DFT results

crystal & space group & theory & cell volume (Z = 2) [Å³] \\
\hline
Zn$_{4}$Pd$_{4}$Sr$_{3}$ & Immm & r2SCAN & 486.9 \\